Calculated properties

| Crystal | Space group | Case | Theory | Result |
|---|---|---|---|---|
| Ag8Al3Ga3 | Pm | Pm order with 42% unlike pairs | r2SCAN meta-GGA | ρ_calc 8.141 g cm⁻³; mean NN distance 2.777 Å; cell parameter a 5.080 Å; lattice parameter b 2.947 Å; length of lattice vector c 15.79 Å; angle between the a and c axes of the conventional cell 95.81 degrees |
| HgMg3Te4 | P-43m | - | r²SCAN+rVV10 | ρ_calc 4.83 g cm⁻³; E_compound − E_competing phases 10 meV atom⁻¹; cohesive energy of the solid 2.83 eV per atom |
| InBiSrBaO6 | P42/nnm | - | r2SCAN meta-GGA | ρ_calc 7.27 g cm⁻³ |
| amorphous Se-Ge-S-Sb (23 at.% Ge, 18.6 at.% S and 15 at.% Sb, balance Se) | - | - | a learned potential | volumetric mass density 4.177 g cm⁻³; number density (ρ_N) 33.445 atoms/nm³; mean coordination number ⟨r⟩ 2.664 |